DFT results

According to PET-OMAD-S (machine-learned potential), antiperovskite Sc3CSn has a unit-cell volume of 89.87 Å³ and a number of formula units Z of 1.
According to PBEsol+D3(BJ), Al5As3Se3 (space group #25) has a unit-cell volume of 253.5 Å³ and a number of atoms in the cell of 11.
According to HSE06, Ga2Y2BN5 (space group #44) has a unit-cell volume (Z = 2) of 249.1 Å³.
At the WC level, BaAg2S2 (space group P-3m1) shows a unit-cell volume (5 atoms) of 116.1 Å³.
At the SCAN+rVV10 level, In2Au4SbAs (space group #139) shows a unit-cell volume of 339.7 Å³ and a number of formula units Z of 2.
At the PBEsol level, CaMgSe2 (space group #166) shows a unit-cell volume (hexagonal axes, Z = 3) of 272.5 Å³.
According to PBEsol, Ir6Al2B (space group Fm-3m) has a unit-cell volume (36 atoms) of 483.3 Å³.
According to r2SCAN, Mn3Ir (space group #194) has a unit-cell volume (Z = 2) of 113.0 Å³.